Computed values

1. tetragonal ordered Mg$_{0.5}$Hg$_{0.5}$SnAs$_2$ [I$\bar{4}$, no. 82], aluminum incorporated on the magnesium sublattice, growth conditions giving the lowest defect formation energy: r2SCAN+rVV10 with HSE06 band edges (remark: further charges may be stable) formation energy (charge +1, Fermi level at VBM) -0.31 eV, formation energy (charge 0, Fermi level at VBM) 0.14 eV
2. Ga$_2$AsP(112) [P$\bar{4}$m2] [zincblende (110)]/TmNiSb(110) [F$\bar{4}$3m] interface: r2SCAN+rVV10 with HSE06 band edges (remark: 4f levels left out) band offset VBM(Ga$_2$AsP) − VBM(TmNiSb) -0.436 eV, band offset CBM(Ga$_2$AsP) − CBM(TmNiSb) 0.941 eV
3. Ba6Ca7 [R-3m]: r2SCAN crystallographic density D$_x$ 2.53 g/cc, E$_{coh}$ per atom 2.07 eV/atom
4. monoclinic Rb$_4$GeP$_4$S$_{12}$ [C2/c, no. 15], after r2SCAN+rVV10 structural relaxation: G0W0 from r2SCAN, plus r2SCAN's shift by spin-orbit coupling calculated band gap E$_g$ 4.01 eV [measured: Rb4GeP4S12 (monoclinic): band gap = 3.0 eV]
5. Li(100) [Im$\bar{3}$m] on top of ZrS(001) [P4/nmm], fit 2: r2SCAN+rVV10 interfacial work of separation 0.768 J/m², minimum interfacial distance 2.21 angstrom, contact potential difference -0.403 eV
6. monoclinic CaLiI$_3$ [P2$_1$/m, no. 11]: r2SCAN+rVV10 compression modulus 12 GPa
7. orthorhombic GaCuTeS [I2$_1$2$_1$2$_1$, no. 24], calculated at 300 K: r2SCAN ω at 50% κ$_{ph}$ accumulation (100 nm grains) 45 1/cm, ω at 90% κ$_{ph}$ accumulation (100 nm grains) 80 1/cm
8. tetragonal CuNi$_9$Nb$_2$ [P4/mmm, no. 123]: r2SCAN resistivity × MFP, worst axis 35.7 ×10⁻¹⁶ Ω m², degree of spin polarization of the current -7 %